Simulation summary

CrTmTeO₆ (P3̄1c) by r2SCAN+U → per-axis rms displacement of Tm atoms from equilibrium at 298 K 0.064 Å, per-axis rms displacement of Cr atoms from equilibrium at 298 K 0.057 Å, per-axis rms displacement of Te atoms from equilibrium at 298 K 0.052 Å, per-axis rms displacement of O atoms from equilibrium at 298 K 0.073 Å
GaRhY₂ (P2₁/m) by r2SCAN meta-GGA → Im ε_inter at ħω = 3 eV 11, Im ε_inter at ħω = 5 eV 6.2
Im3̄ IrP₃(110) covered by P6₃/mmc Nb₄AlC₃(0001) by r2SCAN+rVV10 → minimum interfacial distance 2.40 Å, interfacial dipole energy -0.21 eV
C13H17NO3 (P-1) by r2SCAN+rVV10 → hole effective mass mh* at 19° to the [110] axis 5.2 mₑ, hole effective mass mh* at 11° to the [11̄0] axis 10 mₑ
TiAl3-type Pd3In (I4/mmm), at 300 K by r2SCAN meta-GGA → cubic anharmonicity of the forces at classical thermal amplitudes as a percentage of the harmonic term 20, 4ph percentage of the scattering rate of heat-carrying modes 11, 100 × κC/(κP + κC) 6
Sc2RuAl (P4/mmm) by r2SCAN meta-GGA → ρλ along the worst axis 16.3 ×10⁻¹⁶ Ω m²
ScAlSe2O6F2 (Pm) by r2SCAN meta-GGA → frequency of the lowest Γ-point optical mode (negative values denote imaginary frequencies) -77.84 1/cm, average high-frequency dielectric constant 3.159, n_avg (long-wavelength limit, mean over directions) 1.777
Péligot's salt (potassium chlorochromate) by r2SCAN meta-GGA → principal component of the electric field gradient at the potassium site 1.54 ×10²¹ V/m², potassium electric field gradient (EFG) asymmetry parameter 0.98, magnitude of CQ(K) 2.24 MHz, highest-frequency K NQR line 1.29 MHz, principal component of the electric field gradient at the chromium site 5.66 ×10²¹ V/m², chromium electric field gradient (EFG) asymmetry parameter 0.11
Zn₂CuIr (P4/mmm) by r2SCAN meta-GGA → Re εr at 633 nm wavelength -0.23, imaginary relative permittivity (2nk) at 633 nm 13
La2RhIr3Ge4 (P-4m2) by r2SCAN meta-GGA → N(EF) with SOC 0.50 per eV per atom
AlAuSc (P6̄2c), -1.6% biaxial strain in the (10-10) plane by AM05 → theoretical bandgap 0.00 eV
FeP₂O₆ (C2/c) by r2SCAN+U → magnetization M 0.00 μ_B/atom
V₂ThSrO₈ (P2₁/c) by r2SCAN+U → K0 124 GPa
CuCoHf₄As₂ (Pm) by r2SCAN meta-GGA → mean atomic volume 17.2 Å3/atom
Mg30ZnAlO32 (P4/mmm) by r2SCAN meta-GGA → magnitude of CQ(Al) 9.37 MHz, highest-frequency Al NQR line 2.81 MHz
NbYSe₄ (I4₁/a) by DFT (PBEsol) → formation energy per atom -0.99 eV atom⁻¹
C18H16N2O2 (P-1) by r2SCAN+rVV10 → N 2p orbital occupancy per atom 3.6, mean energy of the filled nitrogen 2p states measured from the valence band edge -4.48 eV
CrMg₂Lu₃S₈ (R3̄m) by r2SCAN shifted to the HSE06 gap → long-wavelength refractive index 2.34, ε∞ 5.46, index of refraction at 589 nm 2.48, Δn(λ → ∞) 0.018, birefringence value (Δn) at λ = 589 nm 0.030, lowest photon energy with direct absorption coefficient α_dir ≥ 1 μm⁻¹ 2.77 eV
GaPtNb (F4̄3m), +2% uniaxial strain along [001], other dimensions held by MS-PBEl → theoretical bandgap 0.58 eV
Y3ScS4 (Cmmm) by r2SCAN meta-GGA → bandwidth of hyperbolic dispersion 0.00 eV, interband ε2 averaged over 800–2500 nm 3.0
LaCa₂SbO₆(101̄) surface (P2₁/c), outermost layer O, subsurface O, O and Ca₂LaSb, from the bulk band edges by HSE06 hybrid DFT → VBM depth below vacuum 6.59 eV
cobalt titanate (R32) by r2SCAN meta-GGA → K0 198 GPa
SnRh₈Ge₂ (Immm) by r2SCAN meta-GGA → Rh 4d projected DOS at the Fermi level (states/eV per Rh atom) 1.03, Sn 5s projected DOS at the Fermi level (states/eV per Sn atom) 0.047, Sn 5p projected DOS at the Fermi level (states/eV per Sn atom) 0.13, Ge 4s projected DOS at the Fermi level (states/eV per Ge atom) 0.032, Ge 4p projected DOS at the Fermi level (states/eV per Ge atom) 0.23
NbTi₆Sb (Amm2) by r2SCAN meta-GGA → theoretical SOC-corrected band gap 0.00 eV